Within r²SCAN, AuCrSnSe₃ [Cmcm] (evaluated at temperature T = 300 K) is found to have a median speed of heat-carrying phonons along the lowest-κ direction of 1.2 km/s and a median relaxation time τ of the heat carriers in the most thermally resistive direction of 47 ps.

Within r²SCAN, LiPbP₃O₉ [P1̄] (evaluated at temperature T = 300 K) is found to have a v_median of heat carriers along the axis of largest κ of 1.6 km/s.

Within r2SCAN+rVV10, CrMo₂Se₄S₂ [Pc] (evaluated at temperature T = 300 K) is found to have a median speed of heat-carrying phonons along the lowest-κ direction of 1.4 km/s and a median relaxation time τ of the heat carriers in the most thermally resistive direction of 130 ps.

Within r²SCAN, strontium metatantalate [C2/m] (evaluated at temperature T = 600 K) is found to have a median speed of heat-carrying phonons along the lowest-κ direction of 1.7 km/s and a median relaxation time τ of the heat carriers in the most thermally resistive direction of 6.5 ps.

LaAsO₃ [P2₁/c] (evaluated at temperature T = 300 K) was studied in r²SCAN, where its v_median of heat carriers along the axis of largest κ equals 2.3 km/s and its median heat-carrier lifetime in the most thermally conductive direction equals 13 ps.

Within r²SCAN, YCuZnP₂ [P3m1] (evaluated at temperature T = 300 K) is found to have a median speed of heat-carrying phonons along the lowest-κ direction of 2.1 km/s and a median relaxation time τ of the heat carriers in the most thermally resistive direction of 17 ps.

YVSe₄ [P1̄] (evaluated at temperature T = 300 K) was studied in r2SCAN+rVV10, where its v_median of heat carriers along the axis of largest κ equals 1.3 km/s and its median heat-carrier lifetime in the most thermally conductive direction equals 20 ps.

Within r2SCAN+rVV10, NaSnN [P6₃mc] (evaluated at temperature T = 300 K) is found to have a median speed of heat-carrying phonons along the lowest-κ direction of 2.5 km/s and a median relaxation time τ of the heat carriers in the most thermally resistive direction of 29 ps.

Within r²SCAN, lithium copper pyrophosphate [C2/c] (evaluated at temperature T = 300 K) is found to have a median group velocity of heat-carrying phonons of 2.7 km/s.

Rb₂Hf₃OF₁₂ [R3̄m] (evaluated at temperature T = 300 K) was studied in r²SCAN, where its median speed of heat-carrying phonons along the lowest-κ direction equals 1.0 km/s and its median relaxation time τ of the heat carriers in the most thermally resistive direction equals 10 ps.

Li₃Ga(BO₃)₂ [P1̄] (evaluated at temperature T = 600 K) was studied in r²SCAN, where its v_median of heat carriers along the axis of largest κ equals 2.9 km/s and its median heat-carrier lifetime in the most thermally conductive direction equals 3.1 ps.

Sr₃Al₂N₄ [Pnna] (evaluated at temperature T = 300 K) was studied in r²SCAN, where its v_median of heat carriers along the axis of largest κ equals 2.8 km/s and its median heat-carrier lifetime in the most thermally conductive direction equals 1.3 ps.